First-principles data

Ru2AlGa in P4/mmm / PET-OMat-S (machine-learned potential) / unit cell volume 54.83 Å³ / number of formula units Z 1 / volume per atom 13.71 Å³
Ca2MgAu4Zn3 in P-4m2 / DFT-r2SCAN / cell volume V 205.3 Å³ / number of formula units Z 1